Computed values

SnS2 (Fm-3m) was studied in SevenNet-0 (machine-learned potential), where its conventional cell volume (12 atoms) equals 258.6 Å³ and its volume per atom equals 21.55 Å³.
Ga2AsBi (P-4m2) was studied in GGA-PBEsol, where its conventional cell volume equals 107.8 Å³ and its number of formula units Z equals 1.
Within LDA, CsCuSe (Cmcm) is found to have a conventional cell volume (Z = 4) of 403.2 Å³.
Within r²SCAN, Ta5B3N (Cmcm) is found to have a conventional cell volume (Z = 4) of 427.7 Å³ and a volume per atom of 11.88 Å³.
Within GGA-PBE, Cu2MoRu (P4/mmm) is found to have a conventional cell volume (4 atoms) of 53.91 Å³.
Within r²SCAN, NaPd2H2 (R-3m) is found to have a conventional cell volume (hexagonal axes, 15 atoms) of 176.0 Å³ and a volume per atom of 11.73 Å³.
Within r²SCAN, Zn3SiSe (P3m1) is found to have a conventional cell volume of 101.9 Å³ and a number of atoms in the cell of 5.
Within r²SCAN, Ca2(O2)F2 (C2/m) is found to have a conventional cell volume of 154.6 Å³, a number of formula units Z of 2 and a volume per atom of 12.88 Å³.
La2Rh3Al (R-3m) was studied in HSE, where its conventional cell volume (hexagonal axes) equals 343.1 Å³, its number of atoms in the cell equals 18 and its volume per atom equals 19.06 Å³.
Within GGA-PBEsol, TaWN2 (P-6) is found to have a conventional cell volume (12 atoms) of 132.7 Å³ and a volume per atom of 11.05 Å³.
Within r²SCAN, HfZr4N6 (Cmcm) is found to have a conventional cell volume (44 atoms) of 536.8 Å³.
Within r²SCAN, Cu2ZnSiTeSe3 (Cm) is found to have a conventional cell volume (16 atoms) of 358.7 Å³ and a volume per atom of 22.42 Å³.
Within r2SCAN+D4, CsKTe (R-3m) is found to have a conventional cell volume (hexagonal axes) of 937.1 Å³ and a number of formula units Z of 6.
Within r²SCAN, Fe2TaSi (Fm-3m) is found to have a conventional cell volume (16 atoms) of 198.6 Å³ and a volume per atom of 12.41 Å³.
SrNiSn2Ge (I4mm) was studied in WC, where its conventional cell volume (10 atoms) equals 221.8 Å³.
VNi12Sn3 (P4/mmm) was studied in r²SCAN, where its conventional cell volume (16 atoms) equals 193.8 Å³ and its volume per atom equals 12.11 Å³.